Formula; Space group; System; Method; Softest optical mode frequency at q = 0 (negative if unstable) [cm^-1]
cubic ordered MgTe₀.₂₅Se₀.₇₅; Pm3̄m, No. 221; ε_biax = +1% in the (111) plane; PBEsol+D3(BJ)-ATM; 49.86